DFT results

Task: estimate the r2SCAN+D3(BJ) result for Mg6TeS5 (space group Cm, monoclinic).
Answer: lowest zone-center optical phonon frequency (negative if imaginary) 89.68 cm⁻¹